BaSn6Bi2 (C2/m) was studied in r2SCAN+rVV10, where its shear modulus equals 15.5 GPa, its Young's modulus equals 40.4 GPa, its Poisson ratio equals 0.30, its density equals 7.44 g/cm³, its hydrostatic bulk modulus equals 33.5 GPa and its universal anisotropy index equals 1.5.

AlGaMg (Pnma, no. 62) was studied in DFT-r2SCAN, where its shear modulus equals 29.5 GPa, its Young's modulus equals 77.3 GPa, its Poisson ratio equals 0.31, its density equals 3.66 g/cm³, its hydrostatic bulk modulus equals 67.2 GPa and its universal anisotropy index equals 0.56.

Within r2SCAN+rVV10, Li2ErCuBr6 (C2) is found to have a shear modulus of 10 GPa and a Young's modulus of 26 GPa.

Within DFT-r2SCAN, Ga16Os7Zr6 (Fm-3m, no. 225) is found to have a shear modulus of 62.4 GPa, a Young's modulus of 166 GPa, a Poisson ratio of 0.33, a density of 10.5 g/cm³, a hydrostatic bulk modulus of 166 GPa and a universal anisotropy index of 1.7.

Within DFT-r2SCAN, La2Ni3AuGa4 (P-4m2) is found to have a shear modulus of 21.1 GPa, a Young's modulus of 59.5 GPa, a Poisson ratio of 0.41, a density of 8.48 g/cm³, a hydrostatic bulk modulus of 105 GPa and a universal anisotropy index of 6.0.

Mg2Nb2Ir3 (R-3m) was studied in DFT-r2SCAN, where its shear modulus equals 68.0 GPa, its Young's modulus equals 177 GPa, its Poisson ratio equals 0.30, its density equals 10.9 g/cm³, its hydrostatic bulk modulus equals 143 GPa and its universal anisotropy index equals 0.41.

pyrite-type OsSe2 was studied in DFT-r2SCAN, where its shear modulus equals 118 GPa and its Young's modulus equals 289 GPa.

Within DFT-r2SCAN, Y3Cu2 (P4/mbm) is found to have a shear modulus of 25.9 GPa, a Young's modulus of 68.4 GPa, a Poisson ratio of 0.32, a density of 5.55 g/cm³, a hydrostatic bulk modulus of 63.3 GPa and a universal anisotropy index of 0.38.

BiCa2Pd2 (Immm, no. 71) was studied in DFT-r2SCAN, where its shear modulus equals 21.1 GPa, its Young's modulus equals 57.3 GPa, its Poisson ratio equals 0.36, its density equals 7.09 g/cm³, its hydrostatic bulk modulus equals 64.3 GPa and its universal anisotropy index equals 2.0.

Na9U3Si4O20F2 (P2/m) was studied in r2SCAN+U, where its shear modulus equals 36.4 GPa, its Young's modulus equals 93.2 GPa, its Poisson ratio equals 0.28, its density equals 4.53 g/cm³, its hydrostatic bulk modulus equals 68.8 GPa and its universal anisotropy index equals 0.46.

Within r2SCAN+rVV10, CuLa (Pnma, no. 62) is found to have a shear modulus of 14 GPa and a Young's modulus of 38 GPa.

Within DFT-r2SCAN, LiS2Yb (R-3m, no. 166) is found to have a shear modulus of 29.4 GPa, a Young's modulus of 73.9 GPa, a Poisson ratio of 0.26, a density of 5.15 g/cm³, a hydrostatic bulk modulus of 49.8 GPa and a universal anisotropy index of 0.67.

CaYAgTe2Se (Cmcm) was studied in r2SCAN+rVV10, where its shear modulus equals 23.8 GPa, its Young's modulus equals 61.5 GPa, its Poisson ratio equals 0.29, its density equals 5.81 g/cm³, its hydrostatic bulk modulus equals 49.0 GPa and its universal anisotropy index equals 0.38.

kotulskite (PdTe) (P63/mmc) was studied in DFT-r2SCAN, where its shear modulus equals 19 GPa and its Young's modulus equals 54 GPa.

Within r2SCAN+rVV10, wurtz-stannite Ag2CdS4Si is found to have a shear modulus of 15 GPa and a Young's modulus of 42 GPa.

Within r2SCAN+rVV10, ClDyH2O2 (P21/m, no. 11) is found to have a shear modulus of 28.1 GPa, a Young's modulus of 72.3 GPa, a Poisson ratio of 0.29, a density of 5.58 g/cm³, a hydrostatic bulk modulus of 43.4 GPa and a universal anisotropy index of 7.9.

Mg2Cd3TeS4 (I-4m2) was studied in DFT-r2SCAN, where its shear modulus equals 17 GPa and its Young's modulus equals 46 GPa.

Within r2SCAN+rVV10, W3MoSe4S4 (P3m1) is found to have a shear modulus of 40.1 GPa, a Young's modulus of 97.1 GPa, a Poisson ratio of 0.21, a density of 7.81 g/cm³, a hydrostatic bulk modulus of 40.4 GPa and a universal anisotropy index of 5.1.

NbNiSi2 (P4/nmm, no. 129) was studied in DFT-r2SCAN, where its shear modulus equals 124 GPa, its Young's modulus equals 304 GPa, its Poisson ratio equals 0.22, its density equals 6.28 g/cm³, its hydrostatic bulk modulus equals 183 GPa and its universal anisotropy index equals 0.31.

Cu4Pd8Sr (I4/mmm, no. 139) was studied in DFT-r2SCAN, where its shear modulus equals 50.0 GPa, its Young's modulus equals 134 GPa, its Poisson ratio equals 0.34, its density equals 9.99 g/cm³, its hydrostatic bulk modulus equals 142 GPa and its universal anisotropy index equals 0.16.

Within DFT-r2SCAN, C4TaZr3 (Pm-3m, no. 221) is found to have a shear modulus of 197 GPa and a Young's modulus of 470 GPa.

Within DFT-r2SCAN, Ba4Nb3O12Zn (Im-3m, no. 229) is found to have a shear modulus of 76.4 GPa, a Young's modulus of 198 GPa, a Poisson ratio of 0.30, a density of 6.54 g/cm³, a hydrostatic bulk modulus of 163 GPa and a universal anisotropy index of 0.21.

Within DFT-r2SCAN, Ni3B (Pnma) is found to have a shear modulus of 90 GPa and a Young's modulus of 240 GPa.

Within r2SCAN+U, Cs3CaCu4(SO4)8 (P1) is found to have a shear modulus of 16 GPa and a Young's modulus of 40 GPa.